Calculated properties

HfTiGe (hafnium titanium germanide) [P4/nmm]; PET-OMAD-S (machine-learned potential); V/N: 17 Å^3/atom
Ba2Mg16Al [R3m]; r2SCAN; electrical resistivity along the a axis at 300 K: 42 uOhm cm; electrical resistivity along the c axis at 300 K: 35 uOhm cm
Pt2Si(112) grown on CuGaSe2(110); r2SCAN+rVV10 (remark: this method failed a lab check: work of separation); work of separation W_sep: 1.36 J m-2
CaMgGe [Pnma], (100) surface, ending in Ca over Mg, from the bulk band edges; HSE06; conduction band minimum below the vacuum level: 1.8 eV
MgLaNi2P2 (magnesium lanthanum nickel phosphide) [P-3m1]; MS0; formation energy: -0.8 eV per atom
CuGeAsSe [R3m]; r2SCAN; V/N: 22 Å^3/atom
Hf7ZrO16 (hafnium zirconium oxide) [P-1]; r2SCAN; elastic tensor component C11: 367 GPa; elastic tensor component C12: 171 GPa; elastic tensor component C13: 139 GPa; elastic tensor component C22: 388 GPa; elastic tensor component C23: 157 GPa; elastic tensor component C33: 246 GPa
Sr3CaO4 (strontium calcium oxide) [Pm-3m]; r2SCAN; calculated band gap: 3.8 eV